DFT results

At the G₀W₀@r2SCAN level, Ba2GaSbO6 (Fm-3m, No. 225) shows a theoretical Eg,dir − Eg (G0W0, no excitonic effects) of 0.00 eV.

At the DFT-r2SCAN level, CaLa3AlSi5 (Amm2, No. 38) shows a mean atomic volume of 23 Å3/atom.